Calculated properties

Compound & Space group & Functional & Remark & Result \\
\hline
Si$_3$Sn & R3m & PBEsol & - & unit cell volume (hexagonal axes) 559.8 Å³; number of formula units Z 6; volume per atom 23.33 Å³ \\
Cr$_2$NiS$_4$ & C2/m & r2SCAN & doubtful & volume of the conventional unit cell 232.4 Å³; number of atoms in the cell 14; volume per atom 16.60 Å³ \\
BaO$_4$W & I4$_1$/amd & PET-MAD-S 1.6 (machine-learned potential) & - & volume of the conventional unit cell 462.1 Å³; number of formula units Z 4; volume per atom 19.25 Å³ \\
Al$_3$Ge$_3$Nb$_2$Ni$_4$ & I4/mmm & r2SCAN+rVV10 & - & volume of the conventional unit cell 319.4 Å³; number of atoms in the cell 24 \\
AlB2N3 & I-4m2 & LAK & - & unit cell volume (12 atoms) 88.37 Å³ \\
ordered InP$_{0.75}$Sb$_{0.25}$ & Pmm2 & rVV10 & - & unit cell volume 232.5 Å³; number of atoms in the cell 8 \\
As$_7$Ga$_5$In$_2$ & R3m & LDA & - & volume of the conventional unit cell (hexagonal axes) 997.5 Å³; number of atoms in the cell 42 \\
Ru$_2$Si & Pnma & r2SCAN & - & unit cell volume (12 atoms) 155.8 Å³ \\
ordered Mg$_{0.75}$Hg$_{0.25}$Te$_{0.25}$Se$_{0.75}$ & Ima2 & PBEsol & - & cell volume V (32 atoms) 909.1 Å³; volume per atom 28.41 Å³ \\
AtHO$_4$Zn & Cc & r2SCAN & - & unit cell volume (Z = 4) 397.3 Å³ \\
C$_{12}$H$_{22}$O$_4$Pb & P$\bar{1}$ & r2SCAN+rVV10 & - & conventional cell volume 663.8 Å³; number of atoms in the cell 78; volume per atom 8.510 Å³ \\
Ca$_2$O$_4$Si & P4/mmm & r2SCAN & - & unit-cell volume (14 atoms) 148.3 Å³ \\
GeNiPdSi & P2$_1$/m & PET-OMat-S (machine-learned potential) & - & unit cell volume 115.7 Å³; number of atoms in the cell 8; volume per atom 14.46 Å³ \\
GaAlSb2 & P-4m2 & PBE & - & unit cell volume 120.5 Å³; number of formula units Z 1; volume per atom 30.13 Å³ \\
orthorhombic-I O$_2$Zr & - & rigid-ion Morse (force field) & - & cell volume (24 atoms) 272.8 Å³ \\
C$_2$Nb$_4$SZn & P$\bar{6}$m2 & r2SCAN & - & unit cell volume (8 atoms) 113.1 Å³ \\